DFT results

Mg5Rh3 (Cmmm, no. 65) / DFT-r2SCAN / minimum Mg–Rh interatomic distance 2.63 angstrom / Mg–Mg nearest-neighbor distance 2.73 angstrom
Bi6FeP2O14F2 (C2/c, no. 15) / r2SCAN+U / DOS effective mass md* of the conduction band 0.62 m_e / 300 K effective density of conduction-band states NC 1.2e+19 cm^-3 / energy distance to the next-lowest conduction band with the same spin orientation 0.03 eV / mdh* 21 m_e / 300 K effective density of valence-band states NV 2.4e+21 cm^-3 / valence-band separation Ev1 − Ev2 within the VBM spin channel 0.00 eV
GdTeBr (Pmmn, no. 59) / r2SCAN+rVV10 / largest spin magnetic moment in an atom-centered sphere 6.99 μB
Y4RuAg3 (P4/mmm) / DFT-r2SCAN / N(EF) 0.67 per eV per atom